DFT results

formula, space group, method, remark, result
tetragonal NaMgSb, P4/nmm, r²SCAN+rVV10, without LO-TO splitting, top zone-centre optical mode 285 cm-1
orthorhombic FePt2, Cmcm, r²SCAN + spin-orbit coupling, -, magnetocrystalline anisotropy constant 1.82 MJ/m³; magnetic anisotropy ΔE 0.49 meV per magnetic atom; magnetocrystalline anisotropy field μ₀H_A 4.3 T; hardness parameter κ 1.42; theoretical limit of the magnetic energy product (BH)_max 226 kJ/m³; magnetic polarization J (spin only) 1.07 T
Sr2CaPd2, P4/mbm, DFT-r2SCAN, -, absorptive part ε2 of the interband dielectric function averaged from 800 to 2500 nm 34
MgGa2SnN4, I-42m, PET-OMat-S (machine-learned potential), without LO-TO splitting, top zone-centre optical mode 623 cm-1